{"formula": "rocksalt lanthanum monosulfide", "sg": "Fm3̄m", "xc": "DFT-r2SCAN", "volume of the unit cell [Å³]": 204.2, "number of formula units Z": 4, "volume per atom [Å³]": 25.52}
{"formula": "B2 LaIn", "xc": "DFT-r2SCAN", "volume of the unit cell (Z = 1) [Å³]": 61.94}